Simulation summary

AlZnMg (#74) by r²SCAN → ⟨q_Bader⟩(Mg) 1.55 e, ⟨q_Bader⟩(Zn) -1.22 e, ⟨q_Bader⟩(Al) -0.33 e
barium metasilicate (#14) by r²SCAN → ⟨q_Bader⟩(Ba) 1.64 e, ⟨q_Bader⟩(Si) 3.30 e, ⟨q_Bader⟩(O) -1.65 e